| compound | method | switching barrier upper bound [meV/atom] | polar well depth upper bound [meV/atom] | ideal switching field upper bound [MV/cm] | non-polar reference's energy above the crystal [meV/atom] |
|---|---|---|---|---|---|
| wurtz-stannite Ag₂ZnSiS₄ | r²SCAN | 249 | 249 | 64.2 | 249 |